Compound & Symmetry & System & Method & Lattice thermal conductivity within one 100 nm grain (a) [W/(m K)] & Lattice thermal conductivity within one 100 nm grain (b) [W/(m K)] & Lattice thermal conductivity within one 100 nm grain (c) [W/(m K)] \\
\hline
ordered BaSe$_{1.5}$S$_{0.5}$ & P1, No. 1 & absolute temperature 300 K & r2SCAN+rVV10 & 1.3 & 1.2 & 1.4 \\
WTeSe & P$\bar{3}$m1, No. 164 & absolute temperature 600 K & r2SCAN+rVV10 & 11 & 11 & 0.28 \\
Mg$_2$NiO$_3$ & P$\bar{3}$m1, No. 164 & absolute temperature 300 K & r2SCAN+U & 18 & 18 & 9.1 \\
Ba$_2$CaC$_6$O$_6$N$_6$ & R$\bar{3}$, No. 148 & absolute temperature 300 K & r²SCAN & 2.2 & 2.2 & 1.5 \\
Ba$_2$Mg$_2$As$_2$O & P6$_3$/mmc, No. 194 & absolute temperature 300 K & r2SCAN+rVV10 & 3.0 & 3.0 & 2.0 \\
Sr$_5$As$_2$OSe & Cmc2$_1$, No. 36 & absolute temperature 600 K & r2SCAN+rVV10 & 1.0 & 0.57 & 0.54 \\
Sr2Sb2O5 & Pnma & at 600 K & r²SCAN & 0.73 & 1.7 & 1.5 \\
VW$_3$Se$_8$ & P$\bar{6}$m2, No. 187 & absolute temperature 300 K & r2SCAN+rVV10 & 21 & 21 & 0.32 \\